{"formula": "La3Rh2Ge3", "sg": "Cmcm, no. 63", "xc": "Meep, on r2SCAN", "wire-grid extinction ratio (ER) at λ = 365 nm [dB]": 25.5, "365 nm transmittance as a wire-grid polarizer [%]": 65}
{"formula": "NbW2GeSi5", "sg": "I4mm", "xc": "Meep, on r2SCAN", "wire-grid extinction ratio (ER) at λ = 365 nm [dB]": 62.5, "365 nm transmittance as a wire-grid polarizer [%]": 57}
{"formula": "Na3Li9Ag6BiSb5", "sg": "P-4m2", "xc": "Meep, on r2SCAN with the gap of HSE06", "wire-grid extinction ratio (ER) at λ = 365 nm [dB]": 59.0, "365 nm transmittance as a wire-grid polarizer [%]": 59}
{"formula": "Ti4Ru7As6", "sg": "Im-3m, no. 229", "xc": "Meep, on r2SCAN", "wire-grid extinction ratio (ER) at λ = 365 nm [dB]": 37.7, "365 nm transmittance as a wire-grid polarizer [%]": 65}